Within SevenNet-0 (machine-learned potential), Hg₆S₅Se in P3m1 is found to have a cell volume V (Z = 1) of 332.9 Å³.
NW in P6₃mc was studied in PET-MAD-S 1.6 (machine-learned potential), where its cell volume V (4 atoms) equals 47.37 Å³ and its volume per atom equals 11.84 Å³.
Within r2SCAN+rVV10, Cs₂SbTl in Fm3̄m is found to have a cell volume V of 694.2 Å³ and a number of formula units Z of 4.
ordered Cs₁.₅Rb₀.₅CoCl₄ in P3̄m1 was studied in r2SCAN+U+rVV10, where its cell volume V (14 atoms) equals 473.9 Å³ and its volume per atom equals 33.85 Å³.
Within r2SCAN+rVV10, Cs13Nb2In6As10 in P-1 is found to have a cell volume V (31 atoms) of 1151 Å³.
ε-CoSi was studied in r2SCAN meta-GGA, where its cell volume V equals 84.24 Å³ and its number of formula units Z equals 4.
Within GAM, ordered ZrNbTa₂Si₀.₅Ge₁.₅ in I4mm is found to have a cell volume V of 420.9 Å³ and a number of atoms in the cell of 24.
Ni₃Sb₂ in Ibam was studied in SevenNet-0 (machine-learned potential), where its cell volume V equals 322.6 Å³ and its number of atoms in the cell equals 20.